Computed values

compound & space group & case & theory & isomer shift against NpAl2 (Np) [mm/s] \\
\hline
Tl2NpF6 & Cmcm, #63 & Np-237 Mossbauer data & r2SCAN meta-GGA & -6 \\
NpIBrF & R3m, #160 & Np-237 Mossbauer data & r2SCAN+rVV10 & 34 \\
Tl2MnNpTe4 & P2/m, #10 & Np-237 Mossbauer data & r2SCAN+rVV10 & 6 \\